First-principles data

NbTeI (R3m), (11-26) surface / r²SCAN+rVV10 (remark: may be polar) / surface energy 0.4 J/m^2
C7H3F2As (P21/m), at 4 GPa / HSE06+BSE / E$_{b}$^exc of the direct-exciton ground state 0.980 eV / E$_{X}$ (lowest bright state) 2.217 eV
Sb$_{8}$Se$_{9}$S$_{3}$ (P-1) / r²SCAN+rVV10 / volume per atom 27 A^3/atom
chalcopyrite GaCuSe$_{2}$ (I-42d) / r²SCAN+rVV10 / G 32 GPa / elastic modulus (E) 84 GPa
V$_{3}$Rb$_{2}$Cl$_{8}$ (C2/m) / r²SCAN+U+rVV10 / m$_{e}$* 4.30 m₀
Mg$_{2}$SeS (I-42d), absolute temperature 300 K / DFT-r2SCAN / frequency below which phonons contribute 50% of κ$_{L}$ in 100 nm grains 71 1/cm / frequency below which phonons contribute 90% of κ$_{L}$ in 100 nm grains 158 1/cm
Ga$_{2}$PdCa (Cmcm) / DFT-r2SCAN / unscreened plasma energy of the conduction electrons 5.32 eV / lowest unscreened intraband plasma energy over electric-field directions 4.60 eV / lowest plasmon frequency 13.00 eV / localized surface plasmon resonance quality factor −ε$_{1}$/ε$_{2}$ at 633 nm 0.34 / opaque-surface solar absorptance α$_{sol}$ 37 % / daylight transmittance of a 10 nm film 31 %
Ni$_{2}$Ta$_{4}$C (Fd-3m) / DFT-r2SCAN / square root of the per-axis mean-square displacement (MSD) of Ta at 0 K 0.028 Å / square root of the per-axis mean-square displacement (MSD) of Ni at 0 K 0.041 Å / square root of the per-axis mean-square displacement (MSD) of C at 0 K 0.048 Å
β-HgB$_{4}$O$_{7}$, absolute temperature 300 K / DFT-r2SCAN / median v$_{g}$ of heat-carrying phonons along the κ$_{max}$ direction 2.4 km s⁻¹ / median lifetime of heat-carrying phonons along the direction of highest thermal conductivity 2.4 ps
ZnTi$_{3}$ (Pm-3n) / DFT-r2SCAN / C$_{11}$ 221 GPa / C$_{12}$ 61.7 GPa / C$_{44}$ 61.0 GPa
Hf2Cr3Mn (R-3m), +3.6% uniaxial strain along [11-20], other dimensions held / r²SCAN+rVV10 / D(E) averaged from about 0.2 eV below to about 0.2 eV above E$_{F}$ 0.589 states/eV per atom / energy relative to the unstrained structure 17.55 meV/atom / stress along the uniaxial loading direction (positive for tension) 10.61 GPa
CaB8O11(OH)4 (P21) / DFT-HSE06 / computed E$_{g}$ 7.3 eV